r2SCAN run on FeCu6Zn5 [Cmmm, No. 65] finished: conventional cell volume = 297.1 Å³, number of atoms in the cell = 24